Computed values

Compound & Space group & Method & Remark & Conventional cell volume [Å³] & Number of formula units Z \\
\hline
WCo2 & Fd-3m & TM & doubtful & 282.8 & 8 \\